* FeSi-type CoGe: GGA-PBE volume of the conventional unit cell 99.34 Å³, number of formula units Z 4, volume per atom 12.42 Å³
* (H₃O)PbI₃ (R3, No. 146): r²SCAN cell volume (hexagonal axes) 1406 Å³, number of formula units Z 6
* CaRh₂P₂ (I4/mmm, No. 139): r²SCAN unit cell volume (Z = 2) 155.6 Å³, volume per atom 15.56 Å³
* SnSiGe2 (Imm2): r²SCAN unit cell volume (16 atoms) 397.8 Å³, volume per atom 24.86 Å³
* SrCaCd₄Se₆ (C2, No. 5): r²SCAN unit-cell volume 595.9 Å³, number of atoms in the cell 24
* CsRbH₂Se₂ (Pm, No. 6): r²SCAN volume of the conventional unit cell (6 atoms) 192.4 Å³
* TiSnO3 (R3m): r²SCAN unit-cell volume (hexagonal axes, Z = 3) 189.6 Å³, volume per atom 12.64 Å³
* Mg₂PbSnS₄ (P2/m, No. 10): GGA-PBEsol unit-cell volume (8 atoms) 169.6 Å³
* A15 V3Si (Pm-3n): LAK unit cell volume (8 atoms) 106.2 Å³, volume per atom 13.27 Å³
* Ag₂B₂S₃Se (C2, No. 5): HSE unit cell volume 268.6 Å³, number of formula units Z 2
* Sb₂Se₃ (Fdd2, No. 43): TPSS volume of the conventional unit cell (40 atoms) 1272 Å³
* InGaS₂ (R3m, No. 160): vdW-DF cell volume (hexagonal axes) 325.8 Å³, number of formula units Z 3
* L11 NiCu: GGA-PBE unit cell volume (hexagonal axes) 67.99 Å³, number of atoms in the cell 6
* WO₂F₂ (Pmc2₁, No. 26): rev-vdW-DF2 unit cell volume 195.2 Å³, number of formula units Z 2
* Ba11In6O3 (I4/mcm): r2SCAN+rVV10 unit cell volume (80 atoms) 2630 Å³, volume per atom 32.87 Å³
* W₂Ru₃Ir₃ (Amm2, No. 38): PET-OMAD-S (machine-learned potential) unit-cell volume 225.2 Å³, number of formula units Z 2, volume per atom 14.07 Å³
* InGeS₃ (C2/m, No. 12): r2SCAN+D3(BJ) conventional cell volume 452.5 Å³, number of formula units Z 4
* In₅P₂As₃ (C2, No. 5): r²SCAN volume of the conventional unit cell 547.1 Å³, number of atoms in the cell 20
* Bi4Si3O12 (I-43d): B3LYP unit cell volume 1154 Å³, number of atoms in the cell 76
* ThNCl (P4/nmm): HSE cell volume (6 atoms) 116.2 Å³
* La₄PTe₂S (P2/m, No. 10): r²SCAN cell volume (Z = 1) 242.5 Å³, volume per atom 30.31 Å³
* ZnGa (Cmcm, No. 63): r²SCAN volume of the unit cell (8 atoms) 128.0 Å³
* C₄H₁₀F₄GeS₂ (P2₁/c, No. 14): r2SCAN+D3(BJ) volume of the unit cell (Z = 4) 831.6 Å³
* Ti6PtIn (Pm-3): r²SCAN conventional cell volume 134.9 Å³, number of atoms in the cell 8